DFT results

Formula & Symmetry & Method & Remark & Result \\
\hline
chalcopyrite CuBSe2 & I-42d & HSEsol & - & unit-cell volume (16 atoms) 263.8 Å³; volume per atom 16.49 Å³ \\
orthorhombic perovskite NaSbO3 & - & GGA-PBEsol & - & unit-cell volume (20 atoms) 229.0 Å³ \\
CsRbClI & R3m & PET-OMAD-S (machine-learned potential) & - & unit-cell volume (hexagonal axes) 531.4 Å³; number of formula units Z 3 \\
Y4Ir2AgAuC2 & I4/mmm & PBEsol+SOC & - & unit-cell volume 374.9 Å³; number of atoms in the cell 20; volume per atom 18.74 Å³ \\
BaAlO2(O2) & P1 & r²SCAN & - & unit-cell volume (Z = 4) 373.2 Å³; volume per atom 15.55 Å³ \\
MoTeC2Se2 & P2/m & SevenNet-0 (machine-learned potential) & doubtful: it relaxed to a cell whose proportions differ from the given one's by over 8% & unit-cell volume (Z = 1) 128.1 Å³ \\
CuZn2O3 & I-4m2 & GGA-PBEsol & - & unit-cell volume (12 atoms) 139.7 Å³ \\
GeHfO3 & R3m & HSE & - & unit-cell volume (hexagonal axes, 15 atoms) 208.8 Å³ \\
Ca3Hf2SnN6 & C2/m & vdW-DF & - & unit-cell volume (24 atoms) 330.9 Å³ \\
CaLaPd2As2 & P-3m1 & r²SCAN & - & unit-cell volume (6 atoms) 131.3 Å³ \\
RuPt2AgAu4 & R-3m & GGA-PBEsol & - & unit-cell volume (hexagonal axes, Z = 3) 385.6 Å³ \\
CsScMnCl6 & P312 & r²SCAN & - & unit-cell volume 291.0 Å³; number of atoms in the cell 9 \\
ScNi4Cd & F-43m & HISS & - & unit-cell volume 314.7 Å³; number of formula units Z 4 \\
Ba2BC2N2(CN) & R3m & r²SCAN & - & unit-cell volume (hexagonal axes, Z = 3) 520.3 Å³ \\
KRbMgZn2Se4 & Cm & DFT-LDA & - & unit-cell volume 433.0 Å³; number of formula units Z 2 \\
Ti7Ga2O6 & C2/m & r²SCAN & - & unit-cell volume 354.6 Å³; number of formula units Z 2 \\
Er3InN & Pm-3m & r²SCAN & - & unit-cell volume (Z = 1) 105.9 Å³ \\
Hf2CoIr2CuGa2 & P-4m2 & r²SCAN & - & unit-cell volume (8 atoms) 120.7 Å³ \\
Sr2Ir2CdSi & P4mm & GGA-PBEsol & - & unit-cell volume 142.3 Å³; number of atoms in the cell 6 \\
RbKCl & R3m & r2SCAN+rVV10 & - & unit-cell volume (hexagonal axes, Z = 3) 429.1 Å³ \\
spinel ZnGa2O4 & - & GGA-PBEsol & - & unit-cell volume 580.2 Å³; number of formula units Z 8 \\
K2Cu2SiC3 & I4mm & HSE & - & unit-cell volume 426.5 Å³; number of atoms in the cell 16; volume per atom 26.66 Å³ \\
Na2HI & P4/mmm & r²SCAN & - & unit-cell volume 109.5 Å³; number of atoms in the cell 4; volume per atom 27.38 Å³ \\
CsCdF3 & Pm-3m & GGA-PBE & - & unit-cell volume (5 atoms) 95.31 Å³; volume per atom 19.06 Å³ \\